Simulation summary

DFT (r2SCAN) gives Fe2MoN3 (P6_3/mmc) a largest atomic moment of 3.26 μB, a magnetisation of 0.00 T, a size of the spin polarisation at Fermi level of 0.00 % and a lead of parallel spins over the best other order of -83 meV per magnetic atom.
DFT (r2SCAN) predicts that Au2Ba7In2 (Cmmm) has an electrons per atom (filled shells, In 5p) of 3.0 and a band centre from the Fermi level (filled shells, In 5p) of -1.07 eV.
r2SCAN shifted to the HSE06 gap predicts that B12H12Zr (C2/c) has a refractive index at long wavelengths of 2.28, an electronic permittivity of 5.18, a birefringence at long wavelengths of 0.828, a birefringence at 589 nm of 1.597, an onset of direct absorption at 1 per μm of 1.44 eV and a computed onset above band gap of 0.15 eV.
DFT (r2SCAN) predicts that Li2GeO3 (Cmc21) has a quadrupole coupling size (Ge) of 58.6 MHz and a highest NQR line (Ge) of 9.40 MHz.
DFT (PBEsol) predicts that Na2ScGaS4 (I-4) has a computed smallest direct gap of 2.715 eV.
DFT (r2SCAN) gives LiEu2Si3 (C2/m) an elastic constant (C44) of 51.7 GPa, an elastic constant (C55) of 44.8 GPa, an elastic constant (C66) of 44.0 GPa, an elastic constant (C15) of 3.1 GPa, an elastic constant (C25) of -6.9 GPa and an elastic constant (C35) of 7.4 GPa.
DFT (r2SCAN) predicts that In3LaZn (I-4m2) has an electrons per atom (filled shells, In 5s) of 1.1, a band centre from the Fermi level (filled shells, In 5s) of -6.61 eV, an electrons per atom (filled shells, In 5p) of 2.4 and a band centre from the Fermi level (filled shells, In 5p) of -3.30 eV.
CHGNet 0.3.0 (machine-learned potential) gives ordered Mg0.75Zn0.25Se (Amm2) (biaxially strained by -2% in the (010) plane) an energy relative to the unstrained cell of 2.522 meV/atom and a mean in-plane stress, positive in tension of -0.717 GPa.